Calculated properties

## BeHg₃S₄ [P4̄3m, cubic]
HSE06 hybrid DFT results
conventional cell volume: 179.3 Å³
number of atoms in the cell: 8
volume per atom: 22.42 Å³

## Ge₃Ir₅ [R3̄m, rhombohedral]
r2SCAN meta-GGA results
conventional cell volume (hexagonal axes): 371.0 Å³
number of atoms in the cell: 24

## C7H6OS [P-1]
r2SCAN+rVV10 results
conventional cell volume: 590.4 Å³
number of formula units Z: 4

## Ni8Zn3Ga3Sn10 [R3m]
r2SCAN meta-GGA results
conventional cell volume (hexagonal axes, 72 atoms): 1278 Å³
volume per atom: 17.75 Å³